At the r2SCAN level, tetragonal La₃Ni₄P₄O₂ (I4/mmm, no. 139) shows a mean atoms-in-molecules (AIM) charge on La of 1.85 e, a mean atoms-in-molecules (AIM) charge on Ni of 0.07 e, a mean atoms-in-molecules (AIM) charge on P of -0.79 e and a mean atoms-in-molecules (AIM) charge on O of -1.34 e.
In experiments on GaSb (zincblende, F-43m), the bulk modulus is 57 GPa. At the PBEsol level, wurtzite GaSb (P6₃mc, no. 186) shows a bulk elastic modulus of 51 GPa.
At the r2SCAN level, monoclinic ZnAt₂O₆ (P2₁, no. 4) shows a formation energy per atom of -0.7 eV atom⁻¹.
At the r2SCAN level, HfFeSb (F-43m) shows a 5d-projected local density of states at the Fermi level per eV per hafnium atom of 0.26, a 3d-projected local density of states at the Fermi level per eV per iron atom of 0.74, a 5s-projected local density of states at the Fermi level per eV per antimony atom of 0.007 and a 5p-projected local density of states at the Fermi level per eV per antimony atom of 0.051.
At the r²SCAN+U+rVV10 level, monoclinic TlCdFeCl₅ (C2/c, no. 15) shows an electron effective mass perpendicular to the ab plane of 23 m₀ and an electron effective mass along the a axis of 48 m₀.
At the r2SCAN level, the (02-3) surface of Fe2Co13 (P-1) (ending in Fe2Co13 over Fe2Co13) shows a local magnetic moment of the topmost Fe atoms of 3.12 μ_B and a local magnetic moment of the topmost Co atoms of 1.98 μ_B.
According to HSE06, ilmenite LiNbO₃ (sheared by +3% between the [11̄00] and [112̄0] axes) has a nearest-neighbor distance averaged over all atoms of 1.923 Å, a distance from niobium to the closest atom in its first coordination shell of 1.868 Å and a longest Nb–X distance (X = first-shell neighbor) of 2.135 Å.
According to r2SCAN, CrMnCoGa (F-43m) has a net magnetization of 0.3 μB/atom.
According to PET-OMAD-S (machine-learned potential), tetragonal Hg₂AgAlTe₄ (I4̄2m, no. 121) has a bulk elastic modulus of 44 GPa.
At the PBEsol+DMFT at 600 K with a fixed double counting level, tetragonal MnNb₄Te₄ (P4/m, no. 83) (double counting: fixed, bands: pbesol, kelvin: 600) shows a smaller of the magnetic-ion shares of the valence and conduction band edge states in DMFT, taken as 0 when no gap exists or a wide band sets it of 0.00 %.
According to r2SCAN, the (010) surface of LiSnI3 (Cmc21) has a surface ionization energy of 6.1 eV.
Measurements on MgS (rock salt, Fm-3m) find a static permittivity of 11. At the r2SCAN level, hexagonal MgS (P6₃mc, no. 186) (initial space group P63mc) shows a static relative permittivity of 6.